DFT results

Q: What does r2SCAN give for ZrS [P4/nmm]?
A: The unit cell volume is 71.96 Å³, the number of atoms in the cell is 4 and the volume per atom is 17.99 Å³.

Q: What does r2SCAN+U give for Na3Ni2CoO6 [C2/m]?
A: The unit cell volume (24 atoms) is 236.4 Å³.

Task: estimate the PBEsol result for Zr2MnRh [P4/mmm] (remark: doubtful: it relaxed to a cell whose proportions differ from the given one's by over 8%).
Answer: unit cell volume (Z = 1) 65.18 Å³

Task: estimate the PBE+D3(BJ) result for In3GaTeSe3 [P3m1].
Answer: unit cell volume (8 atoms) 237.2 Å³ and volume per atom 29.65 Å³

Q: What does r2SCAN give for K2AuO2 [I4/mmm]?
A: The unit cell volume (10 atoms) is 207.6 Å³ and the volume per atom is 20.76 Å³.

Task: estimate the SevenNet-l3i5 (machine-learned potential) result for Sn4S5Se3 [Cm].
Answer: unit cell volume 623.1 Å³ and number of formula units Z 2

Q: What does r2SCAN give for HoFeCoGe2 [I-4m2]?
A: The unit cell volume (Z = 2) is 162.3 Å³ and the volume per atom is 16.23 Å³.

Q: What does r2SCAN give for SrLa2TaS6Cl [P21]?
A: The unit cell volume is 568.5 Å³, the number of atoms in the cell is 22 and the volume per atom is 25.84 Å³.